Simulation summary

According to r²SCAN+rVV10, the (001) surface of Zn$_2$HgMg$_2$Se$_5$ [I-4m2] has a surface ionization potential (IP) of 6.16 eV. According to HSE06 + spin-orbit coupling, p-type conduction in Ta$_2$Sr$_3$O$_8$ [C2/c] (remark: The holes are so heavy that they may hop rather than move in bands, which the calculation assumes) has a thermoelectric power (TEP) at 900 K with doping of 1e+18 per cubic centimetre of 822 μV/K, a thermoelectric power (TEP) at 900 K with doping of 1e+19 per cubic centimetre of 624 μV/K, a thermoelectric power (TEP) at 900 K with doping of 1e+20 per cubic centimetre of 426 μV/K and a thermoelectric power (TEP) at 900 K with doping of 1e+21 per cubic centimetre of 226 μV/K. According to DFT-PBEsol, GaAl$_2$Cr$_6$B$_6$ [C2/m] (+2% isotropic strain within the (100) plane) has an average DOS within approximately ±0.4 eV of the Fermi level of 0.608 states/eV per atom, a strain energy E$_s$ of 11.27 meV per atom and an avg. in-plane stress (+ = tension) of 9.924 GPa. At the DFT-r2SCAN level, WLaN$_3$ [R3c] (at a temperature of 300 K) shows a κ$_{lat}$ (a axis) of 7.8 W m⁻¹ K⁻¹, a lattice thermal conductivity along the b axis of 7.8 W m⁻¹ K⁻¹ and a phonon thermal conductivity parallel to c of 6.9 W m⁻¹ K⁻¹. At the r²SCAN+rVV10 with HSE06 band edges level, Sn incorporated on the In sublattice in InScS$_3$ [Cmc2$_1$] (optimal growth conditions for forming the defect) shows a formation energy with the Fermi level at midgap of 0.29 eV. At the DFT-r2SCAN level, Ba$_5$Ge$_2$N$_6$ [C2/c] shows a m$_e$* along b of 0.37 m_e, an electron effective mass m$_e$* at 12° from c of 0.42 m_e and an electron effective mass at 12° from the normal to the bc plane of 0.46 m_e. According to r²SCAN+DMFT at 600 K with a fixed double counting, VTi$_4$Ge$_3$ [I4/mcm] has a spectral weight on magnetic ions normalised to the total at the poorer edge of the DMFT energy gap, assigned 0 if there is no gap or a broad band sets it of 0.00 %. At the DFT-r2SCAN level, Y$_{10}$PN [P2/m] shows an average volume per atom of 29.3 A^3/atom. At the r²SCAN+U level, CoK$_4$O$_4$ [P4$_2$/nmc] shows an energy above hull (E$_{hull}$) of 20 meV per atom and a density of 2.92 g/cc. According to r²SCAN+rVV10, C$_{15}$H$_{15}$ClF$_3$NO$_3$S [P-1] has an energy above hull (E$_{hull}$) of 281 meV per atom, a cohesive energy of 4.76 eV atom⁻¹ and a density of 1.56 g/cc. According to r²SCAN+rVV10, the (10-10) surface of wurtzite MgTe [P6$_3$mc] has a surface ionization potential (IP) of 6.08 eV. According to r²SCAN+rVV10, CaSrSb$_2$As$_2$ [Pm] has a calculated band gap E$_g$ of 0.00 eV.